compound, space group, functional, result
monoclinic CaLa₂FeO₆, C2/m, r2SCAN+U, field gradient Vzz (Ca) -2.22 ×10²¹ V/m²; field gradient's asymmetry (Ca) 0.96; quadrupole coupling size (Ca) 2.19 MHz; highest NQR line (Ca) 0.422 MHz; field gradient Vzz (La) -15.0 ×10²¹ V/m²; field gradient's asymmetry (La) 0.91
tetragonal Mg₄Sn₅, I4/mmm, r²SCAN, field gradient Vzz (Mg) 0.14 ×10²¹ V/m²; field gradient's asymmetry (Mg) 0.17; quadrupole coupling size (Mg) 0.668 MHz; highest NQR line (Mg) 0.199 MHz
monoclinic C₈H₁₂CdN₆O₄S₂, P2₁/c, r2SCAN+rVV10, field gradient Vzz (Cd) 4.07 ×10²¹ V/m²; field gradient's asymmetry (Cd) 0.49; field gradient Vzz (S) 21.3 ×10²¹ V/m²; field gradient's asymmetry (S) 0.75; quadrupole coupling size (S) 35.7 MHz; highest NQR line (S) 19.5 MHz
tetragonal CaCoIrAs₂, I4̄m2, r²SCAN, field gradient Vzz (Ca) -1.07 ×10²¹ V/m²; field gradient's asymmetry (Ca) 0.06; quadrupole coupling size (Ca) 1.05 MHz; highest NQR line (Ca) 0.226 MHz; field gradient's asymmetry (Co) 0.15
orthorhombic CaY₅Au₆, Cmmm, r²SCAN, field gradient Vzz (Ca) -0.22 ×10²¹ V/m²; field gradient's asymmetry (Ca) 0.56; quadrupole coupling size (Ca) 0.220 MHz; highest NQR line (Ca) 0.046 MHz
Mn2WSi, P4/mmm, r²SCAN, field gradient Vzz (Si) -1.85 ×10²¹ V/m²; field gradient's asymmetry (Si) 0.00
LiNbO3-type MgSnO₃, -, r²SCAN, field gradient Vzz (O) 7.82 ×10²¹ V/m²; field gradient's asymmetry (O) 0.36; quadrupole coupling size (O) 4.84 MHz; highest NQR line (O) 1.42 MHz
DyNiGa4, Cmcm, r²SCAN, field gradient Vzz (Ni) -1.72 ×10²¹ V/m²; field gradient's asymmetry (Ni) 0.30; quadrupole coupling size (Ni) 6.75 MHz; highest NQR line (Ni) 3.42 MHz
rhombohedral FeRhF₆, R3̄, r2SCAN+U, field gradient Vzz (Fe) -0.88 ×10²¹ V/m²; field gradient's asymmetry (Fe) 0.00; field gradient Vzz (Rh) 0.107 ×10²¹ V/m²; field gradient's asymmetry (Rh) 0.00; field gradient Vzz (F) 16.4 ×10²¹ V/m²; field gradient's asymmetry (F) 0.28
monoclinic K₃Ac₂PuS₆, C2/m, r2SCAN+rVV10, field gradient Vzz (Ac) 16.0 ×10²¹ V/m²; field gradient's asymmetry (Ac) 0.05
KAcO2, R-3m, r²SCAN, field gradient Vzz (K) -1.14 ×10²¹ V/m²; field gradient's asymmetry (K) 0.00; quadrupole coupling size (K) 1.67 MHz; highest NQR line (K) 0.833 MHz; field gradient Vzz (Ac) 41.4 ×10²¹ V/m²; field gradient's asymmetry (Ac) 0.00
tetragonal La₂Pd₄AgZn₃, P4̄m2, r²SCAN, field gradient Vzz (La) 2.66 ×10²¹ V/m²; field gradient's asymmetry (La) 0.12; quadrupole coupling size (La) 13.3 MHz; highest NQR line (La) 2.84 MHz; field gradient Vzz (Ag) 0.55 ×10²¹ V/m²; field gradient's asymmetry (Ag) 0.00
orthorhombic TaFe₅, Cmmm, r²SCAN, field gradient Vzz (Ta) -0.94 ×10²¹ V/m²; field gradient's asymmetry (Ta) 0.89; quadrupole coupling size (Ta) 71.9 MHz; highest NQR line (Ta) 14.1 MHz
trigonal NaMgInCl₆, P3̄1c, r2SCAN+rVV10, field gradient Vzz (Na) -0.112 ×10²¹ V/m²; field gradient's asymmetry (Na) 0.00; quadrupole coupling size (Na) 0.283 MHz; highest NQR line (Na) 0.141 MHz; field gradient Vzz (Mg) 0.067 ×10²¹ V/m²; field gradient's asymmetry (Mg) 0.00
cubic Sr₂Au₆Si, Fm3̄m, r²SCAN, field gradient Vzz (Sr) 0.00 ×10²¹ V/m²; field gradient Vzz (Si) 0.00 ×10²¹ V/m²
orthorhombic KPb₂LaCl₈, Pmmm, r2SCAN+rVV10, field gradient Vzz (K) 0.55 ×10²¹ V/m²; field gradient's asymmetry (K) 0.48; quadrupole coupling size (K) 0.806 MHz; highest NQR line (K) 0.418 MHz; field gradient Vzz (Pb) -7.97 ×10²¹ V/m²; field gradient's asymmetry (Pb) 0.90